Compound & Symmetry & Method & Theoretical band gap [eV] \\
\hline
BaSrS2O8 & P-3m1 & DD-r2SCANH & 9.2 \\
orthorhombic Cu1 Pa1 S3 Tl1 & Cmcm, no. 63 & HSE06 & 2.2 \\